Formula, Space group, Theory, Result
NiZrSe5, C2/m, r2SCAN+rVV10, cell volume V (140 atoms) 3129 Å³
PdAg3, No. 58, EAM (force field), cell volume (Z = 2) 131.2 Å³
Ni3Ag, Pmm2, EAM (force field), unit cell volume (4 atoms) 51.76 Å³; volume per atom 12.94 Å³
YInHf2O7, No. 74, HISS, unit-cell volume 555.1 Å³; number of formula units Z 4; volume per atom 12.62 Å³
Cd2GaAsS2, No. 156, r2SCAN+rVV10, volume of the unit cell 144.5 Å³; number of formula units Z 1; volume per atom 24.08 Å³
MgCd3S4, No. 115, r2SCAN, volume of the unit cell 197.4 Å³; number of formula units Z 1
Pb2SnTiO6, No. 225, r2SCAN, unit cell volume (40 atoms) 516.1 Å³; volume per atom 12.90 Å³
Na3TbTm2Te6, No. 12, r2SCAN+rVV10, volume of the conventional unit cell (Z = 2) 733.7 Å³
antifluorite Na2S, -, PBEsol, cell volume 274.8 Å³; number of formula units Z 4
MgCuO2, No. 187, SevenNet-l3i5 (machine-learned potential), cell volume (4 atoms) 44.86 Å³; volume per atom 11.22 Å³
LaAgO2, No. 13, HSE06, cell volume (Z = 2) 146.5 Å³; volume per atom 18.31 Å³
AuAg3In, No. 160, PBEsol, "cell volume (hexagonal axes, 15 atoms) 268.7 Å³"
LiZnPO4, No. 82, MACE-MPA-0 (machine-learned potential), unit-cell volume (Z = 2) 174.3 Å³; volume per atom 12.45 Å³
half-Heusler TiRuSb, F-43m, r2SCAN, unit-cell volume 229.9 Å³; number of formula units Z 4
K2Sb2Fe2O7, No. 164, PBE+U, cell volume (13 atoms) 256.6 Å³
InAlPSb, No. 160, PET-MAD-S 1.6 (machine-learned potential), unit cell volume (hexagonal axes) 329.4 Å³; number of formula units Z 3; volume per atom 27.45 Å³
LiNbO3-type MgGeO3, -, r2SCAN, cell volume (hexagonal axes) 283.5 Å³; number of formula units Z 6
beta-Li2BeSiO4, -, r2SCAN, cell volume 140.5 Å³; number of formula units Z 2
K2Fe2Sn2O7, No. 2, PBE+U, unit-cell volume 248.7 Å³; number of formula units Z 1
BiSb3Se4Te2, Pm, vdW-DF3-opt1, cell volume 288.5 Å³; number of formula units Z 1
TiMoSiO4(PO4)2, P-1, r2SCAN+U+rVV10, cell volume V 456.6 Å³; number of formula units Z 2
Sc6ZnAl5, No. 65, r2SCAN+D3(BJ), unit cell volume 449.0 Å³; number of atoms in the cell 24
HfZr2Zn3, No. 139, r2SCAN, cell volume V 434.5 Å³; number of formula units Z 4
TiMoIr3Co3, No. 115, HSE06, unit cell volume (8 atoms) 101.9 Å³